crystal	symmetry	functional	Gd local moment (Er 4f moments not included) [μ_B]
GdErCl<sub>6</sub>	C2, No. 5	r2SCAN+rVV10	6.95